{"formula": "Pt3Au6ZnHg2", "sg": "Cmm2", "case": "-1% biaxial strain in the (100) plane", "xc": "HSEsol", "average volume per atom [Å³/atom]": 17}
{"formula": "KNiIO6", "sg": "P312", "xc": "r2SCAN", "Pugh ratio (K/G)": 1.87, "P-wave velocity VP [km s⁻¹]": 5.10, "sound velocity vT (shear mode) [km s⁻¹]": 2.85, "average speed of sound [km s⁻¹]": 3.17, "characteristic Debye temperature Θ [K]": 388, "minimum lattice thermal conductivity κ_min [W m-1 K-1]": 1.0}
{"formula": "SrBi2Cu2O4Te2", "sg": "I4/mmm", "xc": "r2SCAN+rVV10", "partial DOS of Te 5p states at EF per eV and Te atom": 0.57}
{"formula": "FrGa(SeO4)2", "sg": "C2/m", "xc": "r2SCAN", "Ga 4s electron count per atom (filled states)": 0.5, "centroid of the occupied Ga 4s PDOS (E_VBM = 0) [eV]": -7.24, "Ga 4p electron count per atom (filled states)": 0.8, "centroid of the occupied Ga 4p PDOS (E_VBM = 0) [eV]": -5.27, "Se 4p electron count per atom (filled states)": 1.4, "centroid of the occupied Se 4p PDOS (E_VBM = 0) [eV]": -5.33}
{"formula": "ScSbO4", "sg": "Cmmm", "case": "at 300 K", "xc": "r2SCAN", "lattice thermal conductivity along the a axis [W m-1 K-1]": 32, "κph ∥ b [W m-1 K-1]": 20, "κ_lat (c axis) [W m-1 K-1]": 52}
{"formula": "K3AlAs2", "sg": "P-1", "xc": "r2SCAN+rVV10", "centroid of the occupied As 4p PDOS (E_VBM = 0) [eV]": -1.53}
{"formula": "Bi3TiO7", "sg": "C2221", "xc": "HSE06", "effective mass of electrons [m0]": 0.48}
{"formula": "W3Te4", "sg": "P63/m", "case": "+3% uniaxial strain along [1-100]", "xc": "SOGGA", "mean density of states in a window of roughly ±0.4 eV centred on EF [states/eV per atom]": 0.570, "strain energy [meV per atom]": 5.852, "σ (uniaxial, tension positive) [GPa]": 2.594}
{"formula": "MgCdSc8Zr2", "sg": "I4/mmm", "case": "+0.8% biaxial strain in the (110) plane", "xc": "r2SCAN", "unit cell dimension a [Å]": 4.587, "cell length c [Å]": 27.38, "mass density [g/cm3]": 3.915, "average nearest-neighbour interatomic distance [Å]": 3.179, "shortest Mg–neighbor distance in the first coordination shell [Å]": 3.146, "maximum first-shell Mg–neighbour separation r_max [Å]": 3.264}
{"formula": "MgOs2O6", "sg": "C2/m", "xc": "r2SCAN", "average volume per atom [Å³/atom]": 11}
{"formula": "Pb2SmAl3O8", "sg": "Pn-3m", "case": "Bi atom occupying a Pb lattice site", "xc": "r2SCAN with HSE06 band edges", "remark": "further charges may be stable; The perfect crystal gains by a distortion that a defect or a carrier set off in another calculation, so it is probably unstable at 0 K, and these numbers are for the undistorted form", "ZPL position for hole capture by a center of charge 0 [eV]": 3.20, "reorganisation energy λ for hole capture by a centre of charge 0 [eV]": 1.51, "mean energy of the phonons coupled to hole capture by a centre of charge 0 [meV]": 35, "HR factor S, lower limit (h⁺ capture, charge state 0)": 42.8, "classical barrier ΔEb for non-radiative hole capture in the 0 charge state [eV]": 0.47, "peak emission energy Eem for hole capture at charge 0 (if radiative) [eV]": 1.68}
{"formula": "K2AgP", "sg": "Cmcm", "case": "conduction-band electrons", "xc": "HSE06 + spin-orbit coupling", "maximum PF/τ at room temperature with a Seebeck coefficient of at least 100 μV/K in magnitude [×10¹⁰ W/(m K² s)]": 3.6, "maximum PF/τ at 600 K with a Seebeck coefficient of at least 100 μV/K in magnitude [×10¹⁰ W/(m K² s)]": 11, "maximum PF/τ at 900 K with a Seebeck coefficient of at least 100 μV/K in magnitude [×10¹⁰ W/(m K² s)]": 26}